Li2MoO6Te (space group P21/c); r2SCAN; specific heat cv at 298 K 0.558 J/g·K
Co3Hf7 (space group P63mc); r2SCAN; bulk resistivity times mean free path along the axis where the product is largest 28.8 ×10⁻¹⁶ Ω m²
NpTl2O2F4 (space group C2/m); r2SCAN+U; computed smallest direct gap 2.51 eV; computed Eg (with SOC) 2.04 eV
CsRbCu2S2 (space group P21/m); r2SCAN+rVV10; E_f -0.87 eV/atom
NiSi(001) [Pnma]/ScTaO4(010) [P2/c]; r2SCAN+rVV10; minimum interfacial distance 1.78 Å; interface dipole potential 1.87 eV
K4TlNp3O12 (space group Im-3m); r2SCAN+U; partial DOS of Tl 6s states at EF per eV and Tl atom 0.16; partial DOS of Tl 6p states at EF per eV and Tl atom 0.00; partial DOS of Np 6d states at EF per eV and Np atom 0.004; partial DOS of Np 5f states at EF per eV and Np atom 0.069; partial DOS of O 2p states at EF per eV and O atom 0.005
SnFe6La12 (space group Im-3), double counting: fixed, bands: pbesol, kelvin: 600; PBEsol+DMFT at 600 K with a fixed double counting, paramagnetic; charge gap of the paramagnetic DMFT solution 0.0 eV; m*/m_DFT from DMFT 1.75; linear specific-heat coefficient γ (DMFT, per f.u.) 152.6 mJ/(mol K²); largest long-lived local moment along one axis in paramagnetic DMFT 0.90 μB; largest instantaneous local magnetic moment along one axis from DMFT 1.97 μB
CsC4O3N2H4I (space group P-1), holes; r2SCAN + spin-orbit coupling; S at carrier concentration 1e+18 cm⁻³ and T = 600 K 731 μV/K; S at carrier concentration 1e+19 cm⁻³ and T = 600 K 532 μV/K; S at carrier concentration 1e+20 cm⁻³ and T = 600 K 333 μV/K; S at carrier concentration 1e+21 cm⁻³ and T = 600 K 131 μV/K